Computed values

## 4H-SiC with a Si0.9Al0.1O1.67N0.19 overlayer
r²SCAN with hybrid band edges results
remark: a learned potential made the glass
valence band offset of the semiconductor with respect to the insulator: 2.224 eV

## Re3Ga in contact with HfO2
r²SCAN with HSE06 band edges results
remark: a learned potential made the glass; doubtful
Schottky barrier height for holes: 3.894 eV

## Au3Re in contact with SiO2
r²SCAN with HSE06 band edges results
remark: a learned potential made the glass; doubtful
Schottky barrier height for holes: 4.548 eV

## monolayer BiOI on Cr(100)
r²SCAN+rVV10 with HSE06 band edges results
remark: this method failed a lab check: a barrier's change between two contacts, against spectra
Schottky barrier height for holes: 2.75 eV

## GaN with a Ba0.8Zr0.2O1.2 overlayer
r²SCAN with hybrid band edges results
remark: a learned potential made the glass
valence band offset of the semiconductor with respect to the insulator: 0.147 eV

## PtSb in contact with SiO2
r²SCAN with HSE06 band edges results
remark: a learned potential made the glass; doubtful
Schottky barrier height for holes: 4.81 eV

## crystalline TaZrC2 in contact with HfO2, with 4.5 interfacial O atoms per nm²
r²SCAN with HSE06 band edges results
remark: a learned potential made the glass; doubtful
Schottky barrier height for holes: 4.386 eV

## GaN with a Hf0.6In0.4O1.8 overlayer
r²SCAN with hybrid band edges results
remark: a learned potential made the glass
valence band offset of the semiconductor with respect to the insulator: 1.171 eV

## largely disordered Ni3Lu in contact with Al2O3, with 7 interfacial O atoms per nm²
r²SCAN with HSE06 band edges results
remark: a learned potential made the glass; doubtful
Schottky barrier height for holes: 4.381 eV

## single-layer BiOI on a Nb(110) electrode
r²SCAN+rVV10 with HSE06 band edges results
remark: the sheet didn't stay whole; this method failed a lab check: a barrier's change between two contacts, against spectra
Schottky barrier height for holes: 2.71 eV

## 4H-SiC with a Zr0.8Ho0.2O1.9 overlayer
r²SCAN with hybrid band edges results
remark: a learned potential made the glass; 4f levels left out
valence band offset of the semiconductor with respect to the insulator: 2.196 eV

## largely disordered CdTi on amorphous HfO2 with 7 O/nm² between them
r²SCAN with HSE06 band edges results
remark: a learned potential made the glass; doubtful
Schottky barrier height for holes: 4.096 eV

## 4H-SiC with an Y0.7B0.3O1.09N0.27 overlayer
r²SCAN with hybrid band edges results
remark: a learned potential made the glass
valence band offset of the semiconductor with respect to the insulator: 1.677 eV

## InP(001) with a SiO2 overlayer
r²SCAN with dielectric-dependent hybrid r²SCAN band edges results
remark: a learned potential made the glass; not checked against measurements
valence band offset of the semiconductor with respect to the insulator: 4.29 eV
internal photoemission barrier: 5.37 eV

## Hf3Mo in contact with HfO2
r²SCAN with HSE06 band edges results
remark: a learned potential made the glass; doubtful
Schottky barrier height for holes: 4.36 eV

## FeNi3(100)/CsPbF3(100) stack
r²SCAN+rVV10 with HSE06 band edges results
remark: this method failed a lab check: a barrier's change between two metals on one substrate
Schottky barrier height for holes: 1.27 eV